monazite-type BiPO4 (P2_1/c, no. 14), O vacancy (V_O), site 4e at 0.41 0.2 0.12 by HSE06 (remark: further charges may be stable) -> transition level above valence band (+2/0) 3.32 eV, transition level below conduction band (+2/0) 2.01 eV
LiCl·H2O (Cmcm, no. 63), O vacancy (V_O) by HSE06 (remark: further charges may be stable) -> transition level above valence band (+2/0) 2.11 eV, transition level below conduction band (+2/0) 4.83 eV
cubic ZnTe, I-for-Te substitution (I_Te) by r²SCAN+rVV10 with HSE06 band edges (remark: further charges may be stable) -> transition level above valence band (+1/-1) 2.25 eV, transition level below conduction band (+1/-1) 0.07 eV
InGaZnO4 (P2/m, no. 10), W-for-In substitution (W_In), an ordered alloy by HSE06 (remark: W_In(+3) may not be converged) -> transition level above valence band (+3/+2) 2.03 eV, transition level below conduction band (+3/+2) 0.95 eV
Ba2LaNbO6 (C2/m, no. 12), Y-for-Ba substitution (Y_Ba) by r²SCAN with HSE06 band edges (remark: further charges may be stable) -> transition level above valence band (+1/0) 4.01 eV
RbOH·H2O (Cmc2_1, no. 36), Cl-for-O substitution (Cl_O), site 4a at 0 0.16 0.49 by r²SCAN with HSE06 band edges -> transition level above valence band (+1/-1) 4.04 eV, transition level below conduction band (+1/-1) 2.10 eV
LaAgOS (P4/nmm, no. 129), S antisite on the O site (S_O) by r²SCAN with HSE06 band edges (remark: further charges may be stable; The perfect crystal gains by a distortion that a defect or a carrier set off in another calculation, so it is probably unstable at 0 K, and these numbers are for the undistorted form) -> transition level above valence band (+2/0) 0.36 eV, transition level below conduction band (+2/0) 2.01 eV
ZnAlAsSe (R3m, no. 160), Si-for-Al substitution (Si_Al) by DD-RSH-CAM (remark: further charges may be stable) -> transition level above valence band (+1/0) 2.67 eV, transition level below conduction band (+1/0) 0.16 eV, transition level above valence band (0/-1) 2.72 eV, transition level below conduction band (0/-1) 0.11 eV
amorphous ZrO2, Pt on Zr's site, mean over sites by HSE06 (remark: this method failed its lab check; a learned potential made the glass) -> transition level above valence band (-2/-4) 4.15 eV, transition level below conduction band (-2/-4) 1.06 eV
Ag2VO2(AsO4) (P-1), N on O's site, site 2i at 0.4 0.62 0.31 by HSE06 -> transition level above valence band (+1/0) 0.49 eV, transition level below conduction band (+1/0) 2.42 eV, transition level above valence band (0/-1) 1.45 eV, transition level below conduction band (0/-1) 1.46 eV
Ba2In5P5 (Pnma), S on P's site, site 4c at 0.38 0.25 0.51 by DD-RSH-CAM -> transition level above valence band (+1/0) 0.81 eV, transition level below conduction band (+1/0) 0.02 eV
PX-phase PbTiO3, Ti self-interstitial (Ti_i) by r²SCAN with HSE06 band edges (remark: further charges may be stable) -> transition level above valence band (+3/+2) 2.14 eV, transition level below conduction band (+3/+2) 1.38 eV, transition level above valence band (+2/+1) 3.40 eV, transition level below conduction band (+2/+1) 0.11 eV
2H-WSe2, P-for-Se substitution complexed with an O-for-Se substitution (P_Se–O_Se) by HSE06 (remark: at or just beyond a band edge in HSE06) -> transition level above valence band (+1/0) -0.10 eV, transition level below conduction band (+1/0) 1.55 eV
HgZnS2 (P-4m2, no. 115), Hg vacancy (V_Hg) by HSE06 (remark: further charges may be stable) -> transition level above valence band (+2/0) 0.55 eV, transition level below conduction band (+2/0) 0.99 eV, transition level above valence band (0/-2) 0.72 eV, transition level below conduction band (0/-2) 0.82 eV
chalcopyrite CuGaS2 (I-42d), N on S's site by r²SCAN with HSE06 band edges (remark: further charges may be stable) -> transition level above valence band (0/-1) 0.50 eV, transition level below conduction band (0/-1) 1.65 eV
Ag2MgGeO4 (I-4, no. 82), F-for-O substitution (F_O) by HSE06 -> transition level above valence band (+1/0) 1.93 eV, transition level below conduction band (+1/0) 0.05 eV
cubic AlN (F-43m, no. 216), P-for-N substitution (P_N) by r²SCAN with HSE06 band edges (remark: further charges may be stable) -> transition level above valence band (+1/0) 1.25 eV, transition level below conduction band (+1/0) 3.30 eV
Na2PbI4 (Cmmm), Tl on Pb's site by DD-RSH-CAM -> transition level above valence band (+1/0) 1.19 eV, transition level below conduction band (+1/0) 3.21 eV, transition level above valence band (0/-1) 1.47 eV, transition level below conduction band (0/-1) 2.92 eV
α-GaN, H interstitial complexed with a F interstitial (H_i–F_i) by HSE06 (remark: F_i–H_i can rearrange into a lower defect) -> transition level above valence band (+1/0) 0.08 eV, transition level below conduction band (+1/0) 3.12 eV
Y2ZnSe4 (Fd-3m), interstitial Se by HSE06 (remark: further charges may be stable) -> transition level above valence band (+2/0) 0.33 eV, transition level below conduction band (+2/0) 0.73 eV
Ir3Si5 (P21/c), B on Si's site, site 4e at 0.26 0.51 0.71 by r²SCAN with HSE06 band edges -> transition level above valence band (0/-1) 0.01 eV, transition level below conduction band (0/-1) 1.49 eV
Ag2Ga2Te3Se (C2), F on Se's site by r²SCAN+rVV10 with HSE06 band edges -> transition level above valence band (+1/-1) 0.72 eV, transition level below conduction band (+1/-1) 0.53 eV
β-RbSmMo2O8, F-for-O substitution (F_O), site 8d at 0.24 0.41 0.68 by r²SCAN with HSE06 band edges (remark: 4f levels left out) -> transition level above valence band (+1/0) 3.83 eV, transition level below conduction band (+1/0) 1.28 eV
Sb4(P2Se6)3 (P2_1/c, no. 14), N-for-Se substitution (N_Se), site 4e at 0.13 0.15 0.06 by HSE06 (remark: further charges may be stable) -> transition level above valence band (0/-1) 0.18 eV, transition level below conduction band (0/-1) 1.89 eV